DFT results

Formula, Space group, System, Method, Remark, 3D migration barrier of interstitial H [eV]
AlPrO3, #167, "ion: H, by: interstitial, directions: 3", "r2SCAN (on a learned potential's structures, which DFT didn't relax again where its forces were small, with any size correction from that potential's own relaxations)", here with no correction for the supercell's size, 0.34